DFT results

La6PtSe3S2 in C2/m by r2SCAN+rVV10 => electrons per atom (filled shells, Se 4p) 4.5, band centre from the Fermi level (filled shells, Se 4p) -4.22 eV, electrons per atom (filled shells, S 3p) 4.5, band centre from the Fermi level (filled shells, S 3p) -4.62 eV
GdBiO3 in Cm by r2SCAN => electrons per atom (filled shells, Gd 5d) 1.2, band centre from the valence band top (filled shells, Gd 5d) -2.32 eV, electrons per atom (filled shells, Gd 4f) 7.1, band centre from the valence band top (filled shells, Gd 4f) -2.02 eV, electrons per atom (filled shells, Bi 6s) 1.7, band centre from the valence band top (filled shells, Bi 6s) -7.90 eV
rhombohedral Y₄RhZn₂Al in R3̄m, #166 by r2SCAN => electrons per atom (filled shells, Al 3p) 2.6, band centre from the Fermi level (filled shells, Al 3p) -1.95 eV
monoclinic CuGaAl₄ in C2/m, #12 by r2SCAN => electrons per atom (filled shells, Cu 3d) 9.7, band centre from the Fermi level (filled shells, Cu 3d) -3.69 eV, electrons per atom (filled shells, Ga 4s) 1.2, band centre from the Fermi level (filled shells, Ga 4s) -6.15 eV, electrons per atom (filled shells, Ga 4p) 2.3, band centre from the Fermi level (filled shells, Ga 4p) -4.51 eV
tetragonal Ba₂Pd₅Sb in I4mm, #107 by r2SCAN => electrons per atom (filled shells, Ba 5p) 6.0, band centre from the Fermi level (filled shells, Ba 5p) -13.28 eV, electrons per atom (filled shells, Pd 4d) 9.5, band centre from the Fermi level (filled shells, Pd 4d) -2.38 eV, electrons per atom (filled shells, Sb 5s) 1.6, band centre from the Fermi level (filled shells, Sb 5s) -9.79 eV
SrPdO(AsO4) in C2/c by r2SCAN => electrons per atom (filled shells, Pd 4d) 8.2, band centre from the valence band top (filled shells, Pd 4d) -2.59 eV, electrons per atom (filled shells, As 4s) 0.5, band centre from the valence band top (filled shells, As 4s) -8.69 eV, electrons per atom (filled shells, As 4p) 1.2, band centre from the valence band top (filled shells, As 4p) -5.03 eV
trigonal ScTiRuO₆ in P3̄1c, #163 by r2SCAN => electrons per atom (filled shells, Sc 3d) 1.1, band centre from the valence band top (filled shells, Sc 3d) -3.46 eV, electrons per atom (filled shells, Ti 3d) 1.9, band centre from the valence band top (filled shells, Ti 3d) -3.86 eV, electrons per atom (filled shells, Ru 4d) 5.5, band centre from the valence band top (filled shells, Ru 4d) -4.26 eV
triclinic C₁₆H₁₃NO₄S in P1̄, #2 by r2SCAN+rVV10 => electrons per atom (filled shells, N 2p) 3.7, band centre from the valence band top (filled shells, N 2p) -5.56 eV, electrons per atom (filled shells, S 3p) 1.5, band centre from the valence band top (filled shells, S 3p) -7.77 eV
tetragonal ScHf₄N₅ in I4/m, #87 by r2SCAN => electrons per atom (filled shells, Sc 3d) 1.6, band centre from the Fermi level (filled shells, Sc 3d) -4.33 eV, electrons per atom (filled shells, Hf 5d) 2.4, band centre from the Fermi level (filled shells, Hf 5d) -4.78 eV, electrons per atom (filled shells, N 2p) 4.2, band centre from the Fermi level (filled shells, N 2p) -5.65 eV
hexagonal Zr₄GaSnN₂ in P6̄m2, #187 by r2SCAN => electrons per atom (filled shells, Sn 5s) 1.4, band centre from the Fermi level (filled shells, Sn 5s) -7.99 eV, electrons per atom (filled shells, Sn 5p) 2.7, band centre from the Fermi level (filled shells, Sn 5p) -3.50 eV, electrons per atom (filled shells, N 2p) 4.0, band centre from the Fermi level (filled shells, N 2p) -5.45 eV
monoclinic Fe₂IrPd₂Pt₂ in C2/m, #12 by r2SCAN => electrons per atom (filled shells, Fe 3d) 6.4, band centre from the Fermi level (filled shells, Fe 3d) -3.66 eV, electrons per atom (filled shells, Ir 5d) 8.1, band centre from the Fermi level (filled shells, Ir 5d) -2.84 eV, electrons per atom (filled shells, Pd 4d) 9.3, band centre from the Fermi level (filled shells, Pd 4d) -3.33 eV
orthorhombic Pb₂NpO₅ in Immm, #71 by r2SCAN+U => electrons per atom (filled shells, Np 5f) 3.5, band centre from the valence band top (filled shells, Np 5f) -1.62 eV, electrons per atom (filled shells, O 2p) 4.7, band centre from the valence band top (filled shells, O 2p) -2.38 eV
orthorhombic Ag₄BrClF₂ in Pmmn, #59 by r2SCAN => electrons per atom (filled shells, Ag 4d) 9.9, band centre from the valence band top (filled shells, Ag 4d) -2.35 eV, electrons per atom (filled shells, Br 4p) 5.5, band centre from the valence band top (filled shells, Br 4p) -3.10 eV, electrons per atom (filled shells, Cl 3p) 5.5, band centre from the valence band top (filled shells, Cl 3p) -3.89 eV
orthorhombic Sr₄Au₃Zn in Pmm2, #25 by r2SCAN => electrons per atom (filled shells, Au 5d) 9.9, band centre from the Fermi level (filled shells, Au 5d) -4.73 eV, electrons per atom (filled shells, Zn 3d) 10, band centre from the Fermi level (filled shells, Zn 3d) -7.48 eV
orthorhombic Rb₂LiAsO₄ in Cmc2₁, #36 by r2SCAN => electrons per atom (filled shells, O 2p) 5.1, band centre from the valence band top (filled shells, O 2p) -1.53 eV
monoclinic LaZn₃Ga₂ in C2/m, #12 by r2SCAN => electrons per atom (filled shells, La 5d) 2.4, band centre from the Fermi level (filled shells, La 5d) -2.31 eV, electrons per atom (filled shells, La 4f) 0.2, band centre from the Fermi level (filled shells, La 4f) -1.51 eV, electrons per atom (filled shells, Zn 3d) 10, band centre from the Fermi level (filled shells, Zn 3d) -7.71 eV
monoclinic La(NO₃)₃ in P2₁/c, #14 by r2SCAN+rVV10 => electrons per atom (filled shells, O 2p) 4.4, band centre from the valence band top (filled shells, O 2p) -2.90 eV
monoclinic C₁₄H₁₄Cl₂Zr in C2/c, #15 by r2SCAN+rVV10 => electrons per atom (filled shells, Zr 4d) 2.4, electrons per atom (filled shells, C 2p) 3.1, electrons per atom (filled shells, H 1s) 0.7, band centre from the valence band top (filled shells, H 1s) -6.10 eV, electrons per atom (filled shells, Cl 3p) 5.5, band centre from the valence band top (filled shells, Cl 3p) -2.62 eV
rhombohedral La₂IrTe in R3̄m, #166 by r2SCAN+rVV10 => electrons per atom (filled shells, La 5d) 2.0, band centre from the Fermi level (filled shells, La 5d) -2.78 eV, electrons per atom (filled shells, La 4f) 0.2, band centre from the Fermi level (filled shells, La 4f) -2.18 eV, electrons per atom (filled shells, Ir 5d) 8.1, band centre from the Fermi level (filled shells, Ir 5d) -2.43 eV
monoclinic Ti₈CuBi₂ in C2/m, #12 by r2SCAN => electrons per atom (filled shells, Bi 6p) 3.8, band centre from the Fermi level (filled shells, Bi 6p) -4.00 eV
tetragonal holmium oxychloride (HoOCl) in P4/nmm, #129 by r2SCAN => electrons per atom (filled shells, Ho 5d) 1.2, band centre from the valence band top (filled shells, Ho 5d) -2.34 eV, electrons per atom (filled shells, O 2p) 4.9, band centre from the valence band top (filled shells, O 2p) -1.56 eV, electrons per atom (filled shells, Cl 3p) 5.5, band centre from the valence band top (filled shells, Cl 3p) -2.01 eV
orthorhombic Pd₃BiSe in Imma, #74 by r2SCAN => electrons per atom (filled shells, Pd 4d) 9.3, band centre from the Fermi level (filled shells, Pd 4d) -2.85 eV, electrons per atom (filled shells, Bi 6s) 1.8, band centre from the Fermi level (filled shells, Bi 6s) -11.13 eV, electrons per atom (filled shells, Bi 6p) 2.9, band centre from the Fermi level (filled shells, Bi 6p) -3.34 eV
orthorhombic MgGaBO₄ in Cmcm, #63 by r2SCAN => electrons per atom (filled shells, Ga 4s) 0.5, band centre from the valence band top (filled shells, Ga 4s) -6.12 eV, electrons per atom (filled shells, Ga 4p) 0.8, band centre from the valence band top (filled shells, Ga 4p) -4.15 eV, electrons per atom (filled shells, B 2p) 1.0, band centre from the valence band top (filled shells, B 2p) -5.28 eV
orthorhombic CuAuIn in Imma, #74 by r2SCAN => electrons per atom (filled shells, In 5p) 2.2, band centre from the Fermi level (filled shells, In 5p) -3.98 eV